Bi3InTe4 (Pm) was studied in r2SCAN+rVV10, where its energy above the ground-state hull equals 29 meV atom⁻¹, its energy of cohesion equals 2.79 eV per atom, its density of states at the Fermi level equals 0.15 per eV per atom, its bare Sommerfeld coefficient equals 2.72 mJ/(mol K²), its crystallographic density D_x equals 7.67 g/cc and its DFT+SOC formation energy equals -0.218 eV per atom.
Within r2SCAN+rVV10, MgSb (Pbca) is found to have a vibrational contribution to the entropy at 50 K of 11.4 J/(mol K), a vibrational contribution to the entropy at 100 K of 29.0 J/(mol K), a vibrational contribution to the entropy at 200 K of 56.4 J/(mol K), a vibrational contribution to the entropy at 298 K of 74.6 J/(mol K), a vibrational contribution to the entropy at 600 K of 108.4 J/(mol K) and a vibrational contribution to the entropy at 1000 K of 133.8 J/(mol K).